{"formula": "CrFeS2", "sg": "P-3m1", "xc": "PBE", "remark": "other calculations of this phase find no net moment", "magnetic moment per formula unit [μB]": 6.0}